Computed values

| crystal | symmetry | system | method | phonon frequency at 50% of cumulative κ_lat (grain size 100 nm) [1/cm] | phonon frequency at 90% of cumulative κ_lat (grain size 100 nm) [1/cm] |
|---|---|---|---|---|---|
| V2CrRbO7 | P2/c | at 300 K | r²SCAN+U | 90 | 335 |
| AgMgCrF6 | P-31c | at 300 K | r²SCAN+U | 60 | 281 |
| NdCrOS2 | C2/m | at 300 K | DFT (r2SCAN) | 101 | 262 |
| InCdAgSe3 | Cm | at 300 K | r²SCAN+rVV10 | 39 | 100 |
| TeSe2 | C2 | at 600 K | r²SCAN+rVV10 | 37 | 87 |